Calculated properties

Compound, Space group, Case, Functional, Remark, Result, experimental value
Au₂AsBi, No. 122, -, MACE-MPA-0 (machine-learned potential), -, wavenumber of the lowest-lying optical phonon at the Brillouin zone centre (negative if imaginary) -26.07 cm^-1, -
Zr3CdO, Cmcm, (131) surface, r²SCAN, -, specific surface energy 1.7 J/m2, -
Co₂B, No. 140, dilute solid solution of silicon, r²SCAN, it replaces Co; with a chemical potential of 0.0 eV for the replaced atom, solution energy relative to the elemental solute -0.07 eV, -
low cristobalite (SiO₂), -, "biaxial ε∥ = -0.5%, (001) plane", PBEsol, -, computed band gap Eg 5.6 eV, unstrained SiO2 (phase not stated): band gap 9.0 eV (300 K)
CrIn₃S₆, No. 146, -, HSE06, -, computed minimum direct band gap 2.36 eV, -
Co₆ScGe₄Si₂, No. 191, -, r²SCAN, "metallic, and in good metals electrons carry most of the heat", bulk modulus divided by modulus of rigidity 1.58; compressional wave velocity 6.77 km/s; shear wave velocity 3.97 km/s; Debye sound velocity vD 4.40 km/s; Debye characteristic temperature 565 K; lower limit of lattice thermal conductivity 1.5 W/(m K), -
CuIrHf₂, No. 123, -, r²SCAN, -, Re εr at 633 nm wavelength -1.4; imaginary part of the relative permittivity at 633 nm 19, -
Sc4Au2ZnGa, R-3m, -, r²SCAN, -, incompressibility 98 GPa, -